Computed values

Formula, Space group, System, Method, Remark, Result
rhombohedral potassium niobium oxide, R3m, -0.75% uniaxial strain along [1-100], PBEsol, -, strain energy Es 0.311 meV/atom; uniaxial normal stress (compression negative) -0.940 GPa
lanthanum zirconium oxide, C2/m, +3% biaxial strain in the (001) plane, PBEsol, -, strain energy Es 14.32 meV/atom; avg. in-plane stress (+ = tension) 4.263 GPa
CdMg3ZnS2Te3, Cm, -0.8% biaxial strain in the (001) plane, MACE-MPA-0 (machine-learned potential), -, strain energy Es 0.684 meV/atom; avg. in-plane stress (+ = tension) -0.469 GPa
PtS, P42/mmc, -3% biaxial strain in the (100) plane, PET-MAD-S 1.6 (machine-learned potential), -, strain energy Es 31.08 meV/atom; avg. in-plane stress (+ = tension) -9.397 GPa
η-AuSn4, Ccce, +1% uniaxial strain along [010], r2SCAN, doubtful, strain energy Es 0.452 meV/atom
γ-TiCu, -, +2.25% shear strain between [001] and [100], EAM (force field), -, strain energy Es 1.690 meV/atom; τ_shear 1.649 GPa
strontium metatantalate, P4/mmm, -1% biaxial strain in the (001) plane, PET-OMAD-S (machine-learned potential), -, strain energy Es 3.805 meV/atom; avg. in-plane stress (+ = tension) -4.537 GPa
BaPtGe, P213, -3% biaxial strain in the (001) plane, PET-OMat-S (machine-learned potential), -, strain energy Es 7.335 meV/atom; avg. in-plane stress (+ = tension) -1.429 GPa
ordered Mo0.75W0.25O3, Cm, +1% biaxial strain in the (001) plane, r2SCAN+rVV10, -, strain energy Es 1.897 meV/atom; avg. in-plane stress (+ = tension) 2.578 GPa
TaP, I41md, -0.8% uniaxial strain along [110], WC, -, strain energy Es 1.313 meV/atom; uniaxial normal stress (compression negative) -3.359 GPa
Al2Tl2SSe3, P3m1, "-3% biaxial strain in the (0001) plane, other dimensions held", r2SCAN, -, strain energy Es 19.50 meV/atom; avg. in-plane stress (+ = tension) -4.824 GPa
Ge3Si2C, P3m1, "+3% uniaxial strain along [0001], other dimensions held", PET-OMAD-S (machine-learned potential), -, strain energy Es 10.45 meV/atom; uniaxial normal stress (compression negative) 5.898 GPa
A15 V3Co, -, +1% uniaxial strain along [110], PBEsol, -, strain energy Es 1.053 meV/atom; uniaxial normal stress (compression negative) 2.775 GPa
Zr3InN, Pm-3m, "-3% uniaxial strain along [001], other dimensions held", r2SCAN, doubtful, strain energy Es 6.370 meV/atom
VFeCoGa, F-43m, +1.6% uniaxial strain along [001], SevenNet-l3i5 (machine-learned potential), -, strain energy Es 0.387 meV/atom; uniaxial normal stress (compression negative) 0.648 GPa
In3Al2P2As3, R3m, +1% biaxial strain in the (0001) plane, r2SCAN, -, strain energy Es 2.248 meV/atom; avg. in-plane stress (+ = tension) 1.413 GPa
GeSiC, P3m1, -3% uniaxial strain along [0001], r2SCAN, doubtful, strain energy Es 10.76 meV/atom
Mg3HgZn4Se8, P3m1, -2% biaxial strain in the (0001) plane, BEEF-vdW, -, strain energy Es 6.213 meV/atom; avg. in-plane stress (+ = tension) -1.915 GPa
LiNbO2, P63/mmc, +2% biaxial strain in the (10-10) plane, PBEsol, -, strain energy Es 8.044 meV/atom; avg. in-plane stress (+ = tension) 6.569 GPa
Ti4NbCo, P4/mmm, +6.75% shear strain between [001] and [100], MACE-MPA-0 (machine-learned potential), -, strain energy Es 7.203 meV/atom; τ_shear 2.313 GPa
RhZn2Ga, P21/m, -1% biaxial strain in the (001) plane, PET-MAD-S 1.6 (machine-learned potential), -, strain energy Es 1.999 meV/atom; avg. in-plane stress (+ = tension) -2.305 GPa
ZnAl2O4 spinel, Fd-3m, -1% biaxial strain in the (110) plane, PET-MAD-S 1.6 (machine-learned potential), -, strain energy Es 2.395 meV/atom; avg. in-plane stress (+ = tension) -4.126 GPa
Ta3Nb3As3Sb2P, C2, -2.25% biaxial strain in the (001) plane, r2SCAN, -, strain energy Es 23.49 meV/atom; avg. in-plane stress (+ = tension) -9.516 GPa
PbGe3O8, C2/m, -0.8% uniaxial strain along [010], PET-OMat-S+D3(BJ) (machine-learned potential), -, strain energy Es 0.712 meV/atom; uniaxial normal stress (compression negative) -2.546 GPa